Computed values

LaAgGa2Al [I-4m2] was studied in r2SCAN meta-GGA, where its volume of the unit cell equals 204.7 Å³ and its number of formula units Z equals 2.
Within r2SCAN meta-GGA, hexagonal P4O10 [R3c] is found to have a unit cell volume (hexagonal axes) of 1322 Å³, a number of atoms in the cell of 84 and a volume per atom of 15.74 Å³.